## Sr2Ni3 (space group Cmce)
r2SCAN meta-GGA results
zz component of the Sr electric-field-gradient tensor in its principal axis system: -5.65 ×10²¹ V/m²
EFG asymmetry parameter η at the Sr site: 0.70
Sr quadrupolar coupling constant CQ (absolute value): 41.7 MHz
highest Sr NQR frequency: 6.67 MHz

## amorphous Si₇₉C₂₁ (at.%, density 2.414 g/cm³)
r2SCAN+rVV10 results
remark: a learned potential made the glass; this method failed its lab check; its conductivities tend to be low
Allen-Feldman thermal conductivity at 600 K: 0.823 W m⁻¹ K⁻¹

## Zr2Ni2Pd2InAl (space group P-4m2)
r2SCAN meta-GGA results
DOS(EF): 0.69 per eV per atom

## CuMoO4 (space group Cmcm)
r2SCAN meta-GGA results
E_f: -1.60 eV/atom
measured: CuMoO4 (P-1): formation enthalpy -225 kcal/mol (298 K)